r²SCAN with the gap of HSE06, with independent particles gives WMg3O6 (P21/c, no. 14) a highest principal refractive index n_max (633 nm) of 2.12. r²SCAN with the gap of HSE06, with independent particles gives cubic perovskite barium zirconate a highest principal refractive index n_max (633 nm) of 2.07.